We ran r2SCAN meta-GGA on IrPTe in P2<sub>1</sub>3, #198 and found that its bandgap pressure coefficient α<sub>P</sub> is -15.6 meV/GPa, its theoretical dE_g/d ln V is 2.63 eV, its theoretical hydrostatic deformation potential of the lowest direct gap (dE/d ln V) is -0.77 eV and its bulk modulus −V(∂P/∂V) is 168 GPa. We ran optB88-vdW on Sr2ZnSbBi in Pmmn (remark: doubtful: it includes the strain energy of another functional's geometry) and found that its formation energy from the elements is -0.9 eV per atom. When n-type carriers in BaCaMgBi<sub>2</sub> in Cmc2<sub>1</sub>, #36 is calculated with r2SCAN+SOC (remark: The undoped crystal's own electrons and holes change the coefficient by 10 μV/K or more up to 10¹⁸ per cm³ at 300 K, up to 10¹⁹ at 600 K and up to 10²⁰ at 900 K, and the second set's often at heavier doping and lower temperature too. Those values hang on the gap, and on giving electrons and holes the same relaxation time. r2SCAN usually makes a gap too narrow. HSE06 gives these bands a gap of 0.11 eV), the highest power factor normalised by the relaxation time at 600 K with a Seebeck coefficient of magnitude no less than 100 microvolts per K is 9.4 ×10¹⁰ W/(m K² s) and the highest power factor normalised by the relaxation time at 900 K with a Seebeck coefficient of magnitude no less than 100 microvolts per K is 20 ×10¹⁰ W/(m K² s). When Sr<sub>8</sub>Pd<sub>2</sub>In in C2/m, #12 is calculated with r2SCAN meta-GGA, the In quadrupolar coupling constant C<sub>Q</sub> (absolute value) is 18.3 MHz and the highest In NQR frequency is 3.04 MHz.